Simulation summary

Calculations on Ag migration by the interstitial mechanism in SiO2 (P3221) (α-quartz, charge 0, unpaired electrons: 1) with r²SCAN (remark: The lowest form's or the saddle's largest moves, in the smaller cell and then in HSE06, add up to over 0.8 Å, so HSE06's value is less sure) yield a migration barrier (along [0 0 1]) of 0.09 eV and a upper bound on the migration barrier (in all three dimensions) of 0.88 eV.

Calculations on B migration by the interstitial mechanism in ZrSiO4 (I41/amd) (zircon-type, charge -1) with HSE yield a migration barrier (in all three dimensions) of 1.27 eV.

Calculations on diffusion of Si-site Se via Si vacancies in diamond-cubic Si (neutral, unpaired electrons: 2) with RPA+ on r²SCAN's orbitals (remark: If the spin changes on the way, to 0 unpaired electrons, the barrier in r2SCAN could be as low as 2.00 eV; If the spin changes on the way, to 0 unpaired electrons, the barrier in HSE06 could be as low as 2.01 eV; The program warned of lost_moment; this method missed its lab check) yield a migration barrier (in all three dimensions) of 2.06 eV.

Calculations on Zn vacancy migration in wurtzite ZnO (-2 charge state) with HSE (remark: not checked against measurements) yield a migration barrier (one hop, over the second shortest distance, 3.24 Å) of 1.08 eV.

Calculations on B hopping between interstitial positions in fluorite-type CaF2 (-1 charge state, unpaired electrons: 2) with RPA+ on r²SCAN's orbitals (remark: this method missed its lab check) yield a migration barrier (in all three dimensions) of 0.91 eV.

With r²SCAN, we obtain for K hopping between interstitial positions in wurtzite BeO (+1 charge state) a migration barrier (within the (0 0 1) plane) of 1.13 eV and a upper bound on the migration barrier (in all three dimensions) of 1.41 eV.

Calculations on He hopping between interstitial positions in cuprite Cu2O (neutral) with HSE yield a migration barrier (in all three dimensions) of 0.02 eV.

With CCSD(T) embedded in RPA+, we obtain for diffusion of O-site N via O vacancies in tetragonal SrTiO3 (+1 charge state) (remark: The test that the top is a first-order saddle didn't settle; this method missed its lab check) a migration barrier (in all three dimensions) of 1.34 eV.

Calculations on diffusion of O-site N via O vacancies in anatase TiO2 (+1 charge state) with r²SCAN (remark: The lowest form's or the saddle's largest moves, in the smaller cell and then in HSE06, add up to over 0.8 Å, so HSE06's value is less sure) yield a migration barrier (along [0 1 0]) of 1.70 eV, a top of the highest hop in which the guest moves of 0.51 eV and a upper bound on the migration barrier (in all three dimensions) of 2.53 eV.

Calculations on N migration by the interstitial mechanism in La2O3 (P-3m1) (hexagonal, charge +3) with r²SCAN yield a migration barrier (within the (0 0 1) plane) of 0.56 eV and a upper bound on the migration barrier (in all three dimensions) of 1.86 eV.

With r²SCAN, we obtain for Zr migration by the vacancy mechanism in HfO2 (monoclinic, on Hf's site, paired with a vacancy of Hf, charge -4) (remark: this method missed its lab check) a migration barrier (along [0 0 1]) of 3.15 eV.

With RPA+ on r²SCAN's orbitals, we obtain for Mg hopping between interstitial positions in bixbyite In2O3 (+2 charge state) (remark: this method missed its lab check) a migration barrier (in all three dimensions) of 1.13 eV.

With r²SCAN, we obtain for S migration by the vacancy mechanism in GeO2 (P3121) (α-quartz, on O's site, paired with a vacancy of O, charge 0) (remark: The program warned of excitonic_instability at the lowest form or on the highest hop, so an electronic state may not be the lowest; At the highest saddle the closed shell isn't the lowest electronic state) a migration barrier (along [0 0 1]) of 3.33 eV and a upper bound on the migration barrier (in all three dimensions) of 3.75 eV.

Calculations on Ti migration by the vacancy mechanism in Ga2O3 (β-phase, on Ga's site, paired with a vacancy of Ga, charge -2) with RPA+ on r²SCAN's orbitals (remark: this method missed its lab check) yield a migration barrier (along [0 1 0]) of 2.54 eV.

With r²SCAN, we obtain for diffusion of Y-site Ga via Y vacancies in bixbyite Y2O3 (-3 charge state) (remark: this method missed its lab check) a migration barrier (in all three dimensions) of 2.27 eV.

With r²SCAN, we obtain for diffusion of Ti-site Au via Ti vacancies in C54 TiSi2 a migration barrier (along [0 1 1]) of 4.42 eV, a top of the highest hop in which the guest moves of 1.22 eV and a upper bound on the migration barrier (in all three dimensions) of 4.42 eV.